First-principles data

## pyrochlore Ho2Ru2O7
r²SCAN results
nearest neighbours (Ru–O): 1.99 Å
nearest neighbours (Ho–O): 2.19 Å

## Ca2Pd3PtGa4 (P-4m2)
r²SCAN results
mean Bader charge (Ca): 1.44 e
mean Bader charge (Pd): -0.95 e
mean Bader charge (Pt): -1.07 e
mean Bader charge (Ga): 0.26 e